Simulation summary

SiGe4C [P3m1]
functional: r2SCAN
cell volume V (Z = 1): 112.4 Å³
volume per atom: 18.73 Å³

Ga2PAs [F-43m]
functional: PBEsol
volume of the conventional unit cell: 1366 Å³
number of formula units Z: 16

scheelite VLuO4
functional: HSE06
cell volume V (Z = 4): 274.9 Å³

NbFr2Br6 [Fm-3m]
functional: PET-MAD-S 1.6 (machine-learned potential)
unit-cell volume (Z = 4): 1285 Å³

Y2S3 [R-3m]
functional: r2SCAN+D4
conventional cell volume (hexagonal axes, 15 atoms): 384.0 Å³

YBa2S3 [P-3m1]
functional: r2SCAN
unit cell volume: 168.4 Å³
number of atoms in the cell: 6

ZnMg4S3Se2 [Cm]
functional: PBEsol
volume of the unit cell: 463.0 Å³
number of formula units Z: 2
volume per atom: 23.15 Å³

NbKSe2 [Cm]
functional: r2SCAN+rVV10
volume of the conventional unit cell (Z = 6): 566.2 Å³

ReSTe [P63mc]
functional: optB88-vdW
cell volume V: 129.9 Å³
number of formula units Z: 2

GaRuSc [Cmcm]
functional: r2SCAN+SOC
unit cell volume: 200.7 Å³
number of atoms in the cell: 12

Heusler GaTaRu2
functional: r2SCAN+rVV10
conventional cell volume: 230.9 Å³
number of formula units Z: 4
volume per atom: 14.43 Å³

YBi2 [I4/mcm]
functional: r2SCAN+rVV10
unit-cell volume (12 atoms): 374.4 Å³

Zn2Ag4La [I4/mmm]
functional: r2SCAN+D3(BJ)-ATM+SOC
unit-cell volume (Z = 2): 262.8 Å³
volume per atom: 18.77 Å³

Ni2YCa2 [R-3]
functional: r2SCAN
cell volume V (hexagonal axes): 1088 Å³
number of atoms in the cell: 45

MgHg3S4 [I-42m]
functional: WC
cell volume V: 396.2 Å³
number of atoms in the cell: 16

NpP [P63/mmc]
functional: HSE06
remark: doubtful: it relaxed to a cell whose proportions differ from the given one's by over 8%
volume of the conventional unit cell (4 atoms): 101.7 Å³
volume per atom: 25.43 Å³